Simulation summary

PBE0 run on beta-Ga2O3 in C2/m, Li on Ga's site next to Ti on Ga's site finished: binding energy (positive if they attract) (Li_Ga(+1) + Ti_Ga(+1) → Li_Ga–Ti_Ga(+2)) = 0.00 eV, binding energy (positive if they attract) (Li_Ga(0) + Ti_Ga(+1) → Li_Ga–Ti_Ga(+1)) = 0.52 eV, binding energy (positive if they attract) (Li_Ga(-1) + Ti_Ga(+1) → Li_Ga–Ti_Ga(0)) = 0.86 eV, binding energy (positive if they attract) (Li_Ga(-2) + Ti_Ga(+1) → Li_Ga–Ti_Ga(-1)) = 1.30 eV
hybrid DFT (HSE06) run on HfO4Zr in No. 7, La on the Hf site paired with Al on the Zr site (La_Hf–Al_Zr), ordered alloy structure finished: binding energy (positive if they attract) (Fermi level at mid-gap) = 0.12 eV, binding energy (positive if they attract) (Fermi level at the conduction band's bottom) = 0.12 eV